DFT results

YCu2InO4 (P-3m1, #164)
functional: r2SCAN+SOC
remark: The undoped crystal's own electrons and holes change the coefficient by 10 μV/K or more up to 10¹⁸ per cm³ at 600 K and up to 10¹⁹ at 900 K, and the second set's often at heavier doping and lower temperature too. Those values, of which some even have their sign reversed, hang on the gap, and on giving electrons and holes the same relaxation time. r2SCAN usually makes a gap too narrow. HSE06 gives these bands a gap of 1.89 eV
conductivity-to-relaxation-time ratio (undoped, a direction, 600 K): 0.0039 ×10¹⁸ per Ω m s
conductivity-to-relaxation-time ratio (undoped, a direction, 900 K): 0.12 ×10¹⁸ per Ω m s
c-axis electrical conductivity per relaxation time σ/τ of the undoped material at 600 K: 0.00072 ×10¹⁸ per Ω m s
c-axis electrical conductivity per relaxation time σ/τ of the undoped material at 900 K: 0.016 ×10¹⁸ per Ω m s

ZnSiAsP (I212121, #24)
functional: HSE06+SOC
conductivity-to-relaxation-time ratio (undoped, a direction, 900 K): 0.00010 ×10¹⁸ per Ω m s
σb/τ (undoped, 900 K): 0.00012 ×10¹⁸ per Ω m s
c-axis electrical conductivity per relaxation time σ/τ of the undoped material at 900 K: 0.00015 ×10¹⁸ per Ω m s

Sr2MgBi2 (Cmc21, #36)
functional: HSE06+SOC
conductivity-to-relaxation-time ratio (undoped, a direction, 300 K): 7e-05 ×10¹⁸ per Ω m s
conductivity-to-relaxation-time ratio (undoped, a direction, 600 K): 0.026 ×10¹⁸ per Ω m s
conductivity-to-relaxation-time ratio (undoped, a direction, 900 K): 0.28 ×10¹⁸ per Ω m s
σb/τ (undoped, 600 K): 0.018 ×10¹⁸ per Ω m s
σb/τ (undoped, 900 K): 0.14 ×10¹⁸ per Ω m s

Bi2Te3-type In2Te3
functional: r2SCAN+SOC
remark: The undoped crystal's own electrons and holes change the coefficient by 10 μV/K or more up to 10²¹ per cm³ at 300 K, up to 10²¹ at 600 K and up to 10²¹ at 900 K, and the second set's often at heavier doping and lower temperature too. Those values hang on the overlap, and on giving electrons and holes the same relaxation time. r2SCAN can close a real gap. HSE06 gives these bands no gap
undoped electrical conductivity over relaxation time at 300 K: 120 ×10¹⁸ per Ω m s
undoped electrical conductivity over relaxation time at 600 K: 120 ×10¹⁸ per Ω m s
undoped electrical conductivity over relaxation time at 900 K: 120 ×10¹⁸ per Ω m s

SrS3 (P-421m)
functional: r2SCAN+SOC
undoped electrical conductivity over relaxation time at 900 K: 0.00014 ×10¹⁸ per Ω m s

ordered In0.5Ga0.5N (Pmc21, #26)
functional: HSE06+SOC
conductivity-to-relaxation-time ratio (undoped, a direction, 900 K): 0.00031 ×10¹⁸ per Ω m s
σb/τ (undoped, 900 K): 0.00028 ×10¹⁸ per Ω m s
c-axis electrical conductivity per relaxation time σ/τ of the undoped material at 900 K: 0.00030 ×10¹⁸ per Ω m s

As2Se3 (P-1, #2)
functional: r2SCAN+SOC
undoped electrical conductivity over relaxation time at 900 K: 0.0012 ×10¹⁸ per Ω m s

PbPdO2 (Imma)
functional: r2SCAN+SOC
remark: The undoped crystal's own electrons and holes change the coefficient by 10 μV/K or more up to 10¹⁹ per cm³ at 300 K, up to 10²⁰ at 600 K and up to 10²⁰ at 900 K, and the second set's often at heavier doping and lower temperature too. Those values hang on the overlap, and on giving electrons and holes the same relaxation time. r2SCAN can close a real gap. HSE06 gives these bands a gap of 0.94 eV
c-axis electrical conductivity per relaxation time σ/τ of the undoped material at 300 K: 1.2 ×10¹⁸ per Ω m s
c-axis electrical conductivity per relaxation time σ/τ of the undoped material at 600 K: 3.4 ×10¹⁸ per Ω m s
c-axis electrical conductivity per relaxation time σ/τ of the undoped material at 900 K: 6.6 ×10¹⁸ per Ω m s

pyrargyrite (Ag3SbS3)
functional: HSE06+SOC
conductivity-to-relaxation-time ratio (undoped, a direction, 900 K): 0.00025 ×10¹⁸ per Ω m s
c-axis electrical conductivity per relaxation time σ/τ of the undoped material at 900 K: 0.00020 ×10¹⁸ per Ω m s

ZrOsSi (Pnma, #62)
functional: HSE06+SOC
undoped electrical conductivity over relaxation time at 300 K: 1.6 ×10¹⁸ per Ω m s
undoped electrical conductivity over relaxation time at 600 K: 5.4 ×10¹⁸ per Ω m s
undoped electrical conductivity over relaxation time at 900 K: 11 ×10¹⁸ per Ω m s

Cd2Ge2AsP3 (C2)
functional: HSE06+SOC
undoped electrical conductivity over relaxation time at 900 K: 0.00085 ×10¹⁸ per Ω m s

Ag2HgSiTe2Se2 (C2, #5)
functional: r2SCAN+SOC
remark: The undoped crystal's own electrons and holes change the coefficient by 10 μV/K or more up to 10¹⁸ per cm³ at 600 K and up to 10¹⁹ at 900 K, and the second set's often at heavier doping and lower temperature too. Those values, of which some even have their sign reversed, hang on the gap, and on giving electrons and holes the same relaxation time. r2SCAN usually makes a gap too narrow. HSE06 gives these bands a gap of 0.88 eV
electrical conductivity divided by relaxation time (undoped, third-best conducting axis, 300 K): 5.8e-05 ×10¹⁸ per Ω m s
electrical conductivity divided by relaxation time (undoped, third-best conducting axis, 600 K): 0.025 ×10¹⁸ per Ω m s
electrical conductivity divided by relaxation time (undoped, third-best conducting axis, 900 K): 0.24 ×10¹⁸ per Ω m s